Calculated properties

triclinic La2VO5 [P-1] by r2SCAN+U → D_calc 5.51 g/cm^3, energy relative to competing phases 98 meV/atom
Y2CoWO6 [R-3], spins alternating (0001) planes by r²SCAN → D_calc 7.352 g/cm^3, average nearest-neighbor distance ⟨d_NN⟩ 2.040 Å
rhombohedral Hf2Co17 [R-3m] by r²SCAN → D_calc 9.96 g/cm^3, cohesive energy 4.95 eV per atom, DOS(E_F) 0.68 per eV per atom
amorphous Si0.88Ca0.12O0.6N0.86 by r2SCAN+rVV10 (remark: a learned potential made the glass) → material density 2.829 g/cm^3, Young modulus 152.453 GPa, cation coordination number (mean) 4.212, average bond length 1.828 Å, E_form -1.822 eV per atom
Ba2ScTiS6 [R-3m] by r²SCAN → D_calc 3.88 g/cm^3
amorphous Ge42Te27Se17Si14 by r2SCAN+rVV10 (remark: a learned potential made the glass) → material density 4.749 g/cm^3, Young modulus 33.915 GPa, average atomic coordination 3.117, average bond length 2.514 Å, E_form -0.007 eV per atom
amorphous HfO2–Ta2O5 (70.1 mol% HfO2, 29.9 mol% Ta2O5) by r2SCAN+rVV10 (remark: a learned potential made the glass) → material density 8.81 g/cm^3
Cu3Au-type MnZn3 by r²SCAN → D_calc 7.54 g/cm^3, energy relative to competing phases -20 meV/atom, cohesive energy 2.01 eV per atom, DOS(E_F) 0.37 per eV per atom
orthorhombic Ba2Sr3(BO3)3Cl [C2221] by r²SCAN → D_calc 4.42 g/cm^3, energy relative to competing phases 4 meV/atom, cohesive energy 6.12 eV per atom
As4Sb4TeSe5 [P2/m] by rVV10 → D_calc 5.688 g/cm^3, average nearest-neighbor distance ⟨d_NN⟩ 2.821 Å, a 7.036 Å, b-axis length 4.080 Å, c 13.53 Å, β (conventional cell) 100.3 degrees
orthorhombic SbIF2 [Pca21] by r2SCAN+D4 → D_calc 4.79 g/cm^3, energy relative to competing phases 61 meV/atom
rhombohedral Mg2AlGa3O8 [R-3m] by GGA-PBEsol → D_calc 4.796 g/cm^3, average nearest-neighbor distance ⟨d_NN⟩ 1.953 Å, a 5.885 Å, c 14.29 Å, average Mg-site bond length (4 nearest neighbors) 1.968 Å